DFT results

Calculations on AlN2Ti3 MAX phase with HSEsol yield a unit-cell volume of 137.4 Å³, a number of atoms in the cell of 12 and a volume per atom of 11.45 Å³. With r²SCAN, we obtain for stannite BeCu2S4Sn a cell volume (Z = 2) of 293.1 Å³ and a volume per atom of 18.32 Å³. With r²SCAN, we obtain for KNaCuSi4O10 (P-1) a unit cell volume of 455.9 Å³, a number of atoms in the cell of 34 and a volume per atom of 13.41 Å³. With HSE06+D3, we obtain for tetragonal thallium monoselenide a unit cell volume of 430.9 Å³ and a number of atoms in the cell of 16. Calculations on K4SSe (R-3m) with GGA-PBEsol yield a cell volume (hexagonal axes) of 628.1 Å³ and a number of formula units Z of 3. Calculations on hexagonal GeIr2Nb2Si (No. 187) with MS-PBEl yield a unit cell volume of 89.73 Å³ and a number of formula units Z of 1. Calculations on alpha-cristobalite silicon(IV) oxide with GGA-PBE yield a conventional cell volume (Z = 4) of 179.1 Å³. With HSE, we obtain for rhombohedral ordered In0.2Ga0.8As0.6Sb0.4 (No. 160) a conventional cell volume (hexagonal axes, 30 atoms) of 793.2 Å³ and a volume per atom of 26.44 Å³. Calculations on Ge7C (P-43m) with r²SCAN yield a unit-cell volume of 158.2 Å³ and a number of formula units Z of 1. Calculations on WMoS3Se (P3m1) with optB88-vdW yield a volume of the conventional unit cell of 114.1 Å³ and a number of formula units Z of 1. With GGA-PBE, we obtain for monoclinic HfO8Ti2V (No. 8) a volume of the conventional unit cell of 304.6 Å³, a number of formula units Z of 2 and a volume per atom of 12.69 Å³. Calculations on cubic O3Rb2Sn2 (No. 199) with GGA-PBE yield a unit cell volume of 686.3 Å³, a number of formula units Z of 4 and a volume per atom of 24.51 Å³. Calculations on hexagonal Bi3SbZr5 (No. 193) with LAK yield a volume of the conventional unit cell of 442.0 Å³ and a number of atoms in the cell of 18. With r²SCAN, we obtain for monoclinic As2Ca2Pt (No. 12) a cell volume V of 450.2 Å³ and a number of atoms in the cell of 20. Calculations on BaPbS2O6 (P21/m) with GGA-PBEsol yield a unit cell volume (Z = 2) of 307.4 Å³. Calculations on tetragonal AlCoNi (No. 107) with revTPSS yield a cell volume (Z = 2) of 67.46 Å³.